Calculated properties

1. orthorhombic KNp$_{2}$Te$_{6}$ [Immm, no. 71]: HSE06 hybrid DFT (remark: another spin order may be lower) total spin moment 6.00 μB per formula unit
2. O7PbPr2Sc2 [I4/mmm, tetragonal]: BEEF-vdW (remark: another spin order may be lower) magnetic moment 4.00 μB/formula unit
3. trigonal CdO$_{6}$SnTe [P312, no. 149]: r2SCAN+rVV10 net magnetic moment 0.00 μB/formula unit
4. monoclinic O$_{8}$TaTi$_{3}$ [P2/m, no. 10]: DFT-LDA (remark: another spin order may be lower) net magnetic moment per formula unit 0.52 μB
5. tetragonal NiPZr$_{4}$ [P4/mcc, no. 124]: r2SCAN meta-GGA net magnetic moment per formula unit 0.00 μB
6. orthorhombic AlB$_{2}$V$_{2}$ [Cmmm, no. 65]: r2SCAN meta-GGA total spin moment 2.17 μB per formula unit
7. hexagonal AuCoTh [P6$_{3}$/mmc, no. 194]: DFT (PBEsol) (remark: another spin order may be lower) net moment per formula unit 0.81 μB
8. orthorhombic BiIrSe [Pmn2$_{1}$, no. 31]: r2SCAN+rVV10 net moment 0.00 μB per formula unit
9. 2H-NaS$_{2}$Ta: r2SCAN meta-GGA total spin moment 0.00 μB per formula unit
10. tetragonal BiIn$_{3}$Te$_{2}$ [I4/mmm, no. 139]: vdW-DF-cx net magnetic moment 0.00 μB/formula unit
11. cubic CaF$_{3}$Li [Pm$\bar{3}$m, no. 221]: DFT (PBEsol) total spin moment per formula unit 0.00 μB
12. orthorhombic As$_{2}$Te$_{3}$ [Pnma, no. 62]: r2SCAN+rVV10 net magnetic moment 0.00 μB per formula unit
13. monoclinic Cl$_{2}$I$_{2}$MnNi [Cm, no. 8]: rev-vdW-DF2 (remark: another spin order may be lower) net magnetic moment 6.92 μB/formula unit
14. tetragonal Bi$_{2}$Hf$_{2}$Ru [I4/mmm, no. 139]: r2SCAN meta-GGA total spin moment per formula unit 0.00 μB
15. FrAgF5 [Immm]: r2SCAN meta-GGA net moment per formula unit 0.00 μB
16. triclinic C$_{10}$H$_{18}$Cl$_{4}$CoN$_{2}$O$_{2}$ [P$\bar{1}$, no. 2]: r2SCAN+rVV10 total magnetic moment 3.00 μB/formula unit
17. cubic Ce$_{2}$Nd$_{2}$O$_{7}$ [Fd$\bar{3}$m, no. 227]: HSE06 hybrid DFT (remark: 4f moments left out) net moment 0.00 μB per formula unit
18. Zr3CoZn [I4mm]: r2SCAN meta-GGA net magnetic moment per formula unit 1.62 μB
19. rhombohedral Cu$_{3}$Rh$_{2}$ [R$\bar{3}$m, no. 166]: LDA (VWN) (remark: other calculations of this phase find no net moment) total magnetic moment 1.03 μB/formula unit
20. tetragonal Hf$_{2}$Pt$_{2}$Ru$_{5}$Zr$_{4}$ [P4/m, no. 83]: r2SCAN meta-GGA (remark: the magnetic order is undecided) total magnetic moment 0.00 μB/formula unit
21. triclinic Ag$_{2}$RhSe$_{5}$Si [P$\bar{1}$, no. 2]: HSE06+D3 total magnetic moment 0.00 μB/formula unit
22. orthorhombic CeGa$_{2}$Ru [Cmcm, no. 63]: r2SCAN meta-GGA net moment per formula unit 0.00 μB
23. InSbTe2 [R3m]: r2SCAN meta-GGA total spin moment per formula unit 0.00 μB
24. KBiO(SO4) [I-4]: r2SCAN meta-GGA net moment 0.00 μB per formula unit
25. monoclinic SbSc$_{3}$Te$_{3}$ [P2$_{1}$/m, no. 11]: r2SCAN meta-GGA magnetic moment per formula unit 0.00 μB
26. triclinic NbO$_{7}$Y$_{3}$ [P1, no. 1]: r2SCAN meta-GGA magnetic moment 0.00 μB per formula unit
27. tetragonal CuMn$_{2}$Rh$_{5}$ [I4/mmm, no. 139]: r2SCAN-L (remark: not the ground state) net magnetic moment 0.00 μB/formula unit
28. orthorhombic FePd [Pmma, no. 51]: DFT-LDA total magnetic moment 3.12 μB per formula unit
29. Pb2TeI2 [P-3m1]: r2SCAN+rVV10 net magnetic moment 0.00 μB/formula unit
30. CsFePO4 [Pnma]: r2SCAN meta-GGA total spin moment 0.00 μB per formula unit
31. tetragonal F$_{4}$HgRb$_{2}$ [I4/mmm, no. 139]: HSEsol total magnetic moment 0.00 μB per formula unit
32. hexagonal Co$_{3}$Ge$_{2}$Hf$_{3}$Si [P$\bar{6}$2m, no. 189]: DFT (PBE) (remark: doubtful; another spin order may be lower) magnetic moment 0.53 μB/formula unit